| Compound | Space group | System | Theory | Volume change [%] |
|---|---|---|---|---|
| WAl2 | P6422 | at 6 GPa | DFT-r2SCAN | -3.241 |